r²SCAN+rVV10 run on La6Cu6O17 (lanthanum copper oxide) (space group C2/m) finished: unit cell volume (Z = 2) = 809.7 Å³, volume per atom = 13.96 Å³
PET-OMat-S+D3(BJ) (machine-learned potential) run on Ag3Ga2AlS6 (silver gallium aluminum sulfide) (space group I-4) finished: cell volume V = 1012 Å³, number of formula units Z = 4, volume per atom = 21.09 Å³
LDA run on Hf3Rh (space group Pm-3n) finished: unit cell volume = 146.3 Å³, number of atoms in the cell = 8
HSE06 run on KMo2O4 (potassium molybdenum oxide) (space group P-1) finished: cell volume = 192.4 Å³, number of formula units Z = 2
PET-OMat-S (machine-learned potential) run on Fe-Ni-Zn compound FeNiZn2 (space group P4/mmm) finished: unit cell volume (Z = 1) = 49.44 Å³
PBEsol run on BaCaCuGe (space group R3m) finished: unit-cell volume (hexagonal axes) = 375.8 Å³, number of formula units Z = 3
r²SCAN+rVV10 run on RbKSr2Bi2 (space group P4mm) finished: volume of the unit cell = 276.1 Å³, number of atoms in the cell = 6
MS-PBEl run on SrCaAu2Zn (space group Imm2) finished: volume of the conventional unit cell (10 atoms) = 249.4 Å³
PET-MAD-S 1.6 (machine-learned potential) run on K2NaLaF6 (potassium sodium lanthanum fluoride) (space group I4/m) finished: unit-cell volume (20 atoms) = 351.9 Å³
r²SCAN+rVV10 run on Y2Ru2I (yttrium ruthenium iodide) (space group P63/mmc) finished: volume of the unit cell (10 atoms) = 259.9 Å³, volume per atom = 25.99 Å³
r²SCAN+rVV10 run on C12H11I2N2ORh (space group P-1) finished: cell volume (Z = 2) = 722.7 Å³, volume per atom = 12.46 Å³
MS2 run on zinc-blende AlAs (space group F-43m) finished: unit-cell volume (8 atoms) = 183.7 Å³
r²SCAN run on TiZrPbSnO6 (space group Imm2) finished: unit cell volume = 272.9 Å³, number of atoms in the cell = 20, volume per atom = 13.65 Å³
PET-OMAD-S (machine-learned potential) run on V-Pd compound V5Pd (space group Cmmm) finished: volume of the conventional unit cell = 157.9 Å³, number of atoms in the cell = 12, volume per atom = 13.16 Å³
r²SCAN+U+rVV10 run on W2MoO7 (space group P-1) finished: unit cell volume (20 atoms) = 233.0 Å³
PBE run on Rb3SbSe4 (space group I-42m) finished: cell volume (Z = 2) = 777.5 Å³